Within r²SCAN+rVV10 with HSE06 band edges, neodymium incorporated on the cadmium sublattice (Nd_Cd) in MgCdTeSe (space group No. 160) (at the defect's most favorable μ limit) (remark: further charges may be stable) is found to have a formation energy with the Fermi level at midgap of 1.37 eV.